Calculated properties

calcium platinum oxide Ca2Pt3O8 [R-3m] by r²SCAN => unit cell volume (hexagonal axes, 39 atoms) 515.2 Å³
strontium iridium oxide SrIrO3 [Cmmm] by r²SCAN => unit cell volume (20 atoms) 245.6 Å³